Compound & Symmetry & System & Functional & Remark & Result \\
\hline
Ti$_{6}$RhCu & I4/mmm, No. 139 & - & LAK & doubtful: it includes the strain energy of another functional's geometry & formation energy per atom -0.21 eV/atom \\
ordered MgSe$_{0.5}$Te$_{0.5}$ & P3m1, No. 156 & (11$\bar{2}$0) face, t$_{film}$ = 13.2 Å & LDA & - & surface ionization potential 6.06 eV \\